First-principles data

## stannite-type CZTS, zirconium-on-tin substitution (ZrSn), sublattice concentration 1/4
HSE06 results
substitution energy: -2.93 eV

## Hg2SiTe4 (space group I-4), Al substituting for Si, 1 in 5
r2SCAN results
substitution energy: -0.53 eV

## AlLa₃MnS₇ (space group P6₃, #173), yttrium-on-lanthanum substitution (YLa), sublattice concentration 1/6
PBEsol results
remark: not the ground state
substitution energy: 0.39 eV

## Ag₁₁NiSn₄ (space group Pmm2, #25), bismuth-on-tin substitution (BiSn) (site 1 of 4), sublattice concentration 1/8
r²SCAN+SOC results
remark: doubtful: it includes the strain energy of another functional's geometry
substitution energy: 0.35 eV

## CdSe (space group Pmmn), P substituting for Se (site 1 of 2), 1 in 12
PBEsol results
substitution energy: 1.91 eV

## Sc5Si3 (space group P63/mcm), As substituting for Sc (8-fold site), 1 in 20
r2SCAN results
substitution energy: 2.07 eV

## Co₇Ge₆Ti₄ (space group Im3̄m, #229), zirconium-on-titanium substitution (ZrTi), sublattice concentration 1/8
HSE06 results
substitution energy: -0.38 eV

## C₂CrSc₂ (space group C2/m, #12), manganese-on-chromium substitution (MnCr), sublattice concentration 1/6
HSE06 results
remark: doubtful: it includes the strain energy of another functional's geometry
substitution energy: 0.76 eV

## Zr6C5O (space group C2/m), B substituting for C (site 1 of 3), 1 in 20
HSE06 results
substitution energy: 1.06 eV

## alpha-titanium, substitutional copper impurity (CuTi), sublattice concentration 1/36
r2SCAN results
substitution energy: 0.21 eV

## As₂In₅P₂Sb (space group Cm, #8), magnesium-on-indium substitution (MgIn) (next to 2 As and 2 P), sublattice concentration 1/15
MACE-MPA-0 (machine-learned potential) results
substitution energy: -0.62 eV

## TcSi (space group P213), Pb substituting for Si, 1 in 16
r²SCAN+SOC results
remark: doubtful: it includes the strain energy of another functional's geometry
substitution energy: 3.68 eV

## Hf₃O₈Zr (space group Pm, #6), fluorine-on-oxygen substitution (FO) (site 2 of 8), sublattice concentration 1/16
r2SCAN results
substitution energy: 1.21 eV

## Zn3N2 (space group Ia-3), Ga substituting for Zn, 1 in 24
HSE06 results
remark: doubtful
substitution energy: 0.47 eV

## Pt₃S₅Se₅Ti₂ (space group P1, #1), scandium-on-titanium substitution (ScTi) (next to 3 S and 3 Se), sublattice concentration 1/4
rVV10 results
substitution energy: -0.78 eV

## Ti2AlC MAX phase (space group P63/mmc), Mg substituting for Ti, 1 in 16
HSE06 results
substitution energy: 2.73 eV

## Ag₂Se₃Sn (space group Fdd2, #43), cadmium-on-silver substitution (CdAg) (site 1 of 3), sublattice concentration 1/8
PET-OMat-S (machine-learned potential) results
substitution energy: -0.53 eV

## barium triselenide (BaSe₃) (space group Cmcm, #63), phosphorus-on-selenium substitution (PSe) (5-fold site), sublattice concentration 1/24
PBEsol results
substitution energy: 1.60 eV

## CaGeO₅Ti (space group C2/c, #15), vanadium-on-titanium substitution, sublattice concentration 1/4
HSE06 results
remark: doubtful: it includes the strain energy of another functional's geometry
substitution energy: 1.76 eV

## BiGaIn₆ (space group P4/mmm, #123), mercury-on-indium substitution (HgIn) (next to 4 Ga and 8 In), sublattice concentration 1/24
r2SCAN results
remark: doubtful
substitution energy: -0.07 eV

## Al₂Co₄NiPt (space group C2/m, #12), germanium-on-aluminum substitution (GeAl), sublattice concentration 1/8
PBEsol results
substitution energy: 0.64 eV

## In₂MoPt₉ (space group P4/mmm, #123), copper-on-platinum substitution (CuPt) (site 3 of 4), sublattice concentration 1/18
PBEsol results
substitution energy: 0.28 eV

## AsIn₇P₆ (space group Imm2, #44), germanium-on-phosphorus substitution (GeP) (site 3 of 3), sublattice concentration 1/12
HSE06 results
substitution energy: 1.84 eV

## orthorhombic CuGeO3 (space group Pmma), Ag substituting for Ge, 1 in 8
r²SCAN+rVV10 results
remark: not the ground state
substitution energy: 6.65 eV

## Al₈CuPt₂Rh (space group P422, #89), gallium-on-aluminum substitution (GaAl), sublattice concentration 1/16
MS1 results
remark: doubtful: it includes the strain energy of another functional's geometry
substitution energy: 0.37 eV

## Au₃Sb₂Sn₂ (space group C2/m, #12), silver-on-gold substitution (AgAu) (7-fold site), sublattice concentration 1/12
r²SCAN+SOC results
remark: doubtful: it includes the strain energy of another functional's geometry
substitution energy: 0.51 eV

## Cd₈S₅SeTe₂ (space group Pmm2, #25), mercury-on-cadmium substitution (HgCd) (site 1 of 6), sublattice concentration 1/16
vdW-DF2 results
remark: doubtful: it includes the strain energy of another functional's geometry
substitution energy: 1.27 eV

## CaInNSr (space group Cmcm, #63), lead-on-calcium substitution (PbCa), sublattice concentration 1/8
TM results
remark: doubtful: it includes the strain energy of another functional's geometry
substitution energy: 1.31 eV

## Ag2CdSiS3Se (space group Cm), I substituting for Se, 1 in 4
SevenNet-l3i5 (machine-learned potential) results
substitution energy: 0.30 eV

## wurtzite cadmium telluride (space group P6₃mc, #186), vanadium-on-cadmium substitution, sublattice concentration 1/18
PBEsol results
substitution energy: 1.69 eV

## NiZnAs (space group F-43m), Co substituting for Ni, 1 in 8
SCAN results
remark: doubtful: it includes the strain energy of another functional's geometry
substitution energy: 0.69 eV

## B2 NiAl (space group Pm-3m), Sn substituting for Ni, 1 in 16
LDA results
remark: doubtful: it includes the strain energy of another functional's geometry
substitution energy: 3.63 eV